compound; symmetry; system; method; remark; result
Al3As2Sb; Cmcm; -; DFT-r2SCAN; -; "density 4.913 g/cm³; mean distance to the nearest neighbour 2.619 Å; lattice constant a 11.69 Å; lattice constant b 6.729 Å; lattice constant c 6.059 Å; mean distance from As to its 6 nearest neighbours 2.657 Å"
CsRb3Te2; P-4m2; -; DFT-PBEsol; -; "lowest optical phonon at the zone centre (negative if imaginary) 42.99 cm⁻¹; mean electronic relative permittivity 3.557; long-wavelength refractive index (mean over directions) 1.886"
MgO16Ti8; P1; -; r2SCAN+U; -; magnetisation 0.086 T
MgBeSn2P4; I-4; -; HSE06+SOC; -; undoped conductivity over relaxation time (900 K) 9.3e-05 ×10¹⁸ per Ω m s
Rb2PaNp3O12; P1; -; r2SCAN shifted to the HSE06 gap; -; "refractive index at long wavelengths 1.91; electronic permittivity 3.65; refractive index at 589 nm 1.96; birefringence at long wavelengths 0.024; birefringence at 589 nm 0.033; Abbe number 23"
CsLuS2; R-3m; at T = 600 K; r2SCAN+rVV10; -; "frequency below which heat is carried in 100 nm grains (50%) 57 cm-1; frequency below which heat is carried in 100 nm grains (90%) 114 cm-1"
Ba12Cl5F19; P-62m; -; DFT-r2SCAN; -; "rms displacement at 298 K (Ba, c) 0.101 Å; rms displacement at 298 K (Ba, perpendicular to c) 0.100 Å; rms displacement at 298 K (Cl, c) 0.118 Å; rms displacement at 298 K (Cl, perpendicular to c) 0.128 Å; rms displacement at 298 K (F, c) 0.139 Å; rms displacement at 298 K (F, perpendicular to c) 0.130 Å"
AlCCr2 MAX phase; P63/mmc; Ti in dilute solid solution; DFT-r2SCAN; it replaces Cr; "heat of solution at saturation 0.98 eV; change of volume 3.6 Å³ per solute atom"
ReInAl2; I4/mmm; on the lattice of MnInAl2; PBEsol+SOC; -; calculated band gap 0.00 eV
Ti6Sn2P; P-62m; -; DFT-r2SCAN; -; volume 17.5 Å³ per atom
a-Ga0.29Sn0.28In0.22Zn0.21O1.535; -; -; r2SCAN+rVV10; "a learned potential made the glass; this method failed its lab check; its conductivities tend to be low"; "Allen-Feldman thermal conductivity (100 K) 0.448 W/(m K); Allen-Feldman thermal conductivity (150 K) 0.590 W/(m K); Allen-Feldman thermal conductivity (200 K) 0.685 W/(m K); Allen-Feldman thermal conductivity (250 K) 0.751 W/(m K); Allen-Feldman thermal conductivity (400 K) 0.852 W/(m K); Allen-Feldman thermal conductivity (500 K) 0.882 W/(m K)"
CaF6Li2Mg; R3; -; SevenNet-l3i5 (machine-learned potential); without LO-TO splitting; top optical phonon 433 cm⁻¹